Task: estimate the r2SCAN+rVV10 result for glassy Si16Se73Te11 (remark: a learned potential made the glass).
Answer: isochoric specific heat capacity from harmonic phonons at 500 K 0.318 J/g·K and isochoric specific heat capacity from harmonic phonons at 600 K 0.321 J/g·K

Task: estimate the r2SCAN+rVV10 with dielectric-dependent hybrid r2SCAN band edges result for chalcopyrite CuAlTe2(110) on top of cubic CdSe(110).
Answer: valence band discontinuity ΔEv (positive if higher in the film) 1.14 eV

Task: estimate the r2SCAN+D3(BJ)-ATM+SOC result for delafossite LaCuO2 (#166) (-2.4% (0001) biaxial strain).
Answer: strain energy per atom 11.54 meV per atom and avg. in-plane stress (+ = tension) -4.378 GPa

Q: What does r2SCAN give for tetragonal SrPd8Ga4 (#139)?
A: The imaginary part of the dielectric constant due to interband transitions at 3 eV is 11 and the imaginary part of the dielectric constant due to interband transitions at 5 eV is 5.3.

Q: What does r2SCAN+rVV10 with HSE06 band edges give for a WSSe/ZrSSe heterobilayer (remark: this method failed a lab check: barrier for holes)?
A: The valence band discontinuity ΔEv (positive if higher in the bottom layer) is -1.05 eV.

Q: What does r2SCAN+U give for monoclinic Gd2V2O7 (#5)?
A: The average net Bader charge per Gd atom is 2.20 e, the average net Bader charge per V atom is 2.15 e and the average net Bader charge per O atom is -1.24 e.

Task: estimate the r2SCAN+rVV10 result for cubic Cs2AgScCl6 (#225).
Answer: average Bader volume per Cs atom 36.3 Å3, average Bader volume per Ag atom 18.5 Å3, average Bader volume per Sc atom 9.6 Å3 and average Bader volume per Cl atom 29.8 Å3

Task: estimate the r2SCAN+rVV10 result for monoclinic AuTeI (#14).
Answer: hole effective mass at 11° from [101] 1.1 m_0, m*h,b 1.3 m_0 and hole effective mass at 11° from [10−1] 2.6 m_0

Task: estimate the r2SCAN result for the (212) surface plane of tetragonal HfGa2Al (#123).
Answer: surface formation energy 1.04 J/m²

Q: What does HSE06+SOC give for holes in trigonal Sr3Ga3Ge2NbO14 (#150)?
A: The maximum PF/τ at 300 K is 13 ×10¹⁰ W/(m K² s), the maximum PF/τ at 600 K is 14 ×10¹⁰ W/(m K² s) and the maximum PF/τ at 900 K is 14 ×10¹⁰ W/(m K² s).

Task: estimate the PBEsol result for hexagonal ordered Lu2CS0.5Se0.5 (#187) (remark: doubtful).
Answer: phonon-limited in-plane resistivity ρab at 300 K 54.25 uOhm cm, phonon resistivity ρph parallel to c at T = 300 K 137.2 uOhm cm, dimensionless electron–phonon coupling λel-ph 0.170 and mean free path of electrons at 300 K 13.01 nm

Q: What does LAK give for Au substituting for Mg in MgO (Fm-3m) (1 in 16) (remark: doubtful: it includes the strain energy of another functional's geometry)?
A: The substitutional energy is 8.43 eV.

Task: estimate the r2SCAN result for trigonal Mg2SnF6 (#162) (300 K).
Answer: third-order force as a percentage of the second-order force for classical thermal displacements 21, percent 4-phonon contribution to τ⁻¹ of heat-carrying phonons 15 and wave-like tunneling share of κL in percent 26

Q: What does PBEsol+DMFT give for FePb4 (P4/mcc)?
A: The computed Eg is 0.00 eV.

Task: estimate the r2SCAN+U result for triclinic NaAg2UCl8 (#2).
Answer: site-projected magnetic moment of U 1.15 μB

Q: What does r2SCAN give for microcline (KAlSi3O8)?
A: The EFG tensor eigenvalue Vzz for K is 1.48 ×10²¹ V/m², the η of the EFG at K is 0.76, the modulus of the potassium nuclear quadrupole coupling e²Qq/h is 2.16 MHz, the highest zero-field quadrupole resonance frequency of the K nuclei is 1.18 MHz, the EFG tensor eigenvalue Vzz for Al is -0.78 ×10²¹ V/m² and the η of the EFG at Al is 0.33.